First-principles data

Q: What does r²SCAN+rVV10 give for the AlInN2(100) [wurtzite (11-20)]/InP(110) interface?
A: The work of separation is 1.39 J/m², the shortest distance across is 1.77 Å and the interface dipole is -0.88 eV.

Task: estimate the r²SCAN+rVV10 result for Hf0.51Al0.49O0.99N0.51 glass (remark: a learned potential made the glass).
Answer: density 7.10 g/cm³

Task: estimate the r2SCAN meta-GGA result for the 119Sn Mössbauer spectrum of CeInSn2Br8 (P2/m, no. 10).
Answer: isomer shift against CaSnO3 or SnO2 (Sn) 4.19 mm/s, quadrupole splitting (Sn) 0.34 mm/s, field gradient Vzz (Sn) -4.09 ×10²¹ V/m² and field gradient's asymmetry (Sn) 0.32

Task: estimate the r²SCAN+rVV10 result for Cu2HgSnTe3Se (Cm, no. 8).
Answer: volume 28 Å³/atom

Q: What does r2SCAN meta-GGA give for TlScMo2O8 (P-3m1, no. 164)?
A: The energy above hull is 7 meV/atom, the cohesive energy is 5.73 eV/atom, the density is 4.35 g/cm³ and the formation energy with spin-orbit coupling is -2.374 eV/atom.

Task: estimate the r2SCAN meta-GGA result for IrGaSi (Cmce, no. 64).
Answer: calculated band gap 0.1 eV

Task: estimate the r2SCAN meta-GGA result for TiRhAs (Pnma, no. 62).
Answer: elastic constant (C44) 74.0 GPa, elastic constant (C55) 94.1 GPa and elastic constant (C66) 96.6 GPa

Q: What does r2SCAN meta-GGA give for V6Sn2C (P-62m)?
A: The states at Fermi level with spin-orbit coupling is 0.44 per eV per atom.